DFT results

Calculations on Li5ScPd6 (Cmmm, orthorhombic) with r2SCAN meta-GGA yield a shortest Li–Pd distance of 2.57 Å and a shortest Sc–Pd distance of 2.65 Å.
With r2SCAN meta-GGA, we obtain for AgAl(SeO4)2 (C2/m, monoclinic) a shortest Se–O distance of 1.61 Å, a shortest Al–O distance of 1.85 Å and a shortest Ag–O distance of 2.45 Å.
Calculations on LaCoCuSi2 (I-4m2, tetragonal) with r2SCAN meta-GGA yield a shortest Co–Si distance of 2.39 Å, a shortest Cu–Si distance of 2.39 Å and a shortest La–Si distance of 3.17 Å.
With r²SCAN+rVV10, we obtain for K2MgSnTe4 (I-42m) a shortest Sn–Te distance of 2.77 Å, a shortest Mg–Te distance of 2.84 Å and a shortest K–Te distance of 3.64 Å.
Calculations on Nd(NO3)(SO4)·3H2O (P21/m) with r²SCAN+rVV10 yield a shortest H–O distance of 0.97 Å, a shortest N–O distance of 1.23 Å, a shortest S–O distance of 1.47 Å and a shortest Nd–O distance of 2.42 Å.
Calculations on Ti6GeSi2 (P-62m) with r2SCAN meta-GGA yield a shortest Ti–Ge distance of 2.51 Å and a shortest Ti–Si distance of 2.57 Å.
Calculations on Sr8Ga7 (P2_13, cubic) with r2SCAN meta-GGA yield a shortest Ga–Ga distance of 2.62 Å and a shortest Sr–Ga distance of 3.24 Å.
Calculations on RhTaO4 (I41md) with r2SCAN meta-GGA yield a shortest Ta–O distance of 1.92 Å and a shortest Rh–O distance of 1.99 Å.
With r2SCAN meta-GGA, we obtain for Er2Fe12P7 (Pm, monoclinic) a shortest Fe–P distance of 2.19 Å and a shortest Er–P distance of 2.78 Å.
Calculations on YbGa4 (C2/m, monoclinic) with r2SCAN meta-GGA yield a shortest Ga–Ga distance of 2.43 Å and a shortest Yb–Ga distance of 3.18 Å.
Calculations on YMn2Al5 (I4/mmm) with r2SCAN meta-GGA yield a shortest Mn–Al distance of 2.59 Å and a shortest Y–Al distance of 2.89 Å.
With r2SCAN meta-GGA, we obtain for Ti8GeBi2 (C2/m, monoclinic) a shortest Ti–Ge distance of 2.66 Å, a shortest Ti–Ti distance of 2.69 Å and a shortest Ti–Bi distance of 2.84 Å.
Calculations on ZnSe3O9 (Cc) with r2SCAN meta-GGA yield a shortest Se–O distance of 1.59 Å and a shortest Zn–O distance of 1.97 Å.
Calculations on Pt2Zn3Sn2 (P63/mmc) with r2SCAN meta-GGA yield a shortest Pt–Zn distance of 2.51 Å, a shortest Zn–Zn distance of 2.52 Å and a shortest Pt–Sn distance of 2.75 Å.
Calculations on RaCo2N2 (I4/mcm, tetragonal) with r2SCAN meta-GGA yield a shortest Co–N distance of 1.75 Å and a shortest Ra–N distance of 3.26 Å.
Calculations on PdSc3O6 (R-3) with r2SCAN meta-GGA yield a shortest Pd–O distance of 2.00 Å and a shortest Sc–O distance of 2.03 Å.
Calculations on K2CrH2F8 (P2_1/c, monoclinic) with r²SCAN+U yield a shortest H–F distance of 0.97 Å, a shortest Cr–F distance of 1.80 Å and a shortest K–F distance of 2.69 Å.
Calculations on Cs3CaCr2Br9 (P-3m1, trigonal) with r²SCAN+U+rVV10 yield a shortest Cr–Br distance of 2.64 Å, a shortest Ca–Br distance of 2.83 Å and a shortest Cs–Br distance of 3.80 Å.
Calculations on TcBe22 (Fd-3m, cubic) with r2SCAN meta-GGA yield a shortest Be–Be distance of 2.03 Å and a shortest Tc–Be distance of 2.49 Å.
With r²SCAN+rVV10, we obtain for C24H38N4NiO4P2S4 (P-1, triclinic) a shortest N–Ni distance of 2.07 Å.
With r2SCAN meta-GGA, we obtain for Zr2ZnGa (P4/mmm, tetragonal) a shortest Zr–Ga distance of 2.92 Å and a shortest Zr–Zn distance of 2.92 Å.
Calculations on EuCu9Sn4 (I4/mcm) with r2SCAN meta-GGA yield a shortest Cu–Cu distance of 2.52 Å, a shortest Cu–Sn distance of 2.58 Å and a shortest Eu–Sn distance of 3.49 Å.
With r2SCAN meta-GGA, we obtain for Na3Sc3RhO8 (R-3m, rhombohedral) a shortest Rh–O distance of 2.03 Å, a shortest Sc–O distance of 2.10 Å and a shortest Na–O distance of 2.41 Å.
Calculations on Mg2AuGaSe4 (I-42m) with r²SCAN+rVV10 yield a shortest Ga–Se distance of 2.41 Å, a shortest Mg–Se distance of 2.56 Å and a shortest Au–Se distance of 2.63 Å.
Calculations on MnRh2O6 (P4_2/mnm, tetragonal) with r²SCAN+U yield a shortest Mn–O distance of 1.90 Å and a shortest Rh–O distance of 1.94 Å.
With r²SCAN+U+rVV10, we obtain for TlCuVCl5 (C2/c, monoclinic) a shortest Cu–Cl distance of 2.29 Å, a shortest V–Cl distance of 2.38 Å and a shortest Tl–Cl distance of 3.06 Å.
Calculations on Zr2Ni3RhSi4 (P-4m2) with r2SCAN meta-GGA yield a shortest Ni–Si distance of 2.21 Å, a shortest Rh–Si distance of 2.34 Å and a shortest Zr–Ni distance of 2.94 Å.
Calculations on C24H16HgMn2N4S6Sb2 (P-1, triclinic) with r²SCAN+rVV10 yield a shortest H–C distance of 1.08 Å, a shortest N–C distance of 1.32 Å, a shortest C–C distance of 1.36 Å, a shortest N–Mn distance of 2.23 Å, a shortest Hg–S distance of 2.37 Å and a shortest Sb–S distance of 2.39 Å.
With r2SCAN meta-GGA, we obtain for LaPdPtGe2 (P4/nmm, tetragonal) a shortest Pt–Ge distance of 2.50 Å, a shortest Pd–Ge distance of 2.55 Å and a shortest La–Ge distance of 3.30 Å.
With r²SCAN+rVV10, we obtain for CaAg2SnSe4 (I222, orthorhombic) a shortest Sn–Se distance of 2.54 Å, a shortest Ag–Se distance of 2.56 Å and a shortest Ca–Se distance of 3.00 Å.
With r²SCAN+rVV10, we obtain for KTe6 (C2/c) a shortest Te–Te distance of 2.81 Å and a shortest K–Te distance of 3.62 Å.
With r2SCAN meta-GGA, we obtain for Sc3Ni2Ga3 (P-62m) a shortest Ni–Ga distance of 2.64 Å and a shortest Sc–Ni distance of 2.64 Å.